Simulation summary

Formula  Symmetry  Theory  Volume of the conventional unit cell [Å³]  Number of formula units Z  Volume per atom [Å³]
BeMgSn2Sb4  I-42m, tetragonal  PBEsol  492.6  2  30.79